DFT results

With r2SCAN+rVV10, we obtain for magnesium gallium sulfide (MgGa2S4) [P-3m1] a conventional cell volume of 144.5 Å³ and a number of formula units Z of 1.
Calculations on zinc-blende boron nitride with mBEEF yield a conventional cell volume (8 atoms) of 46.90 Å³.
Calculations on AlB2-type uranium diboride with r2SCANh yield a conventional cell volume (Z = 1) of 33.30 Å³ and a volume per atom of 11.10 Å³.
With DFT-PBE, we obtain for LaAlO3 [Imma] a conventional cell volume (Z = 4) of 224.0 Å³.
Calculations on WMo2TiSe8 [P3m1] with rVV10 yield a conventional cell volume (Z = 1) of 260.1 Å³.
Calculations on Cd4 Li8 Sr1 [I4/mmm] with DFT (r2SCAN) yield a conventional cell volume of 566.3 Å³ and a number of formula units Z of 2.
Calculations on Hf1 Ir2 Ti1 Y1 [F222] with PET-OMat-S (machine-learned potential) yield a conventional cell volume of 413.5 Å³ and a number of formula units Z of 4.
With PET-OMat-S (machine-learned potential), we obtain for C2 In1 Mg1 Sc1 [P-4m2] a conventional cell volume of 81.90 Å³, a number of formula units Z of 1 and a volume per atom of 16.38 Å³.
Calculations on Hf2 Ir1 Mo1 [P4/mmm] with DFT (r2SCAN) yield a conventional cell volume (4 atoms) of 70.12 Å³.
With DFT-PBEsol, we obtain for Ge1 Pt2 [P6_3/mmc] a conventional cell volume (6 atoms) of 91.82 Å³.
Calculations on Ba2 Ga1 In1 O5 [Cmc2_1] with DFT (r2SCAN) yield a conventional cell volume (Z = 4) of 572.8 Å³.
With PBE0, we obtain for potassium tetrafluoroiodate(III) (KIF4) [P4/mbm] a conventional cell volume (12 atoms) of 240.8 Å³.
With r2SCAN+rVV10, we obtain for alpha-cristobalite silicon(IV) oxide a conventional cell volume of 161.8 Å³ and a number of atoms in the cell of 12.
With LAK, we obtain for Al1 In1 Zr4 [P-6m2] a conventional cell volume of 135.0 Å³, a number of formula units Z of 1 and a volume per atom of 22.49 Å³.
Calculations on Ba1 Ge2 Ni1 Sn1 [I4mm] with DFT (r2SCAN) yield a conventional cell volume of 221.1 Å³ and a number of atoms in the cell of 10.
With PBE0, we obtain for Na2NiPd2Se4 [Fmmm] a conventional cell volume of 816.8 Å³ and a number of atoms in the cell of 36.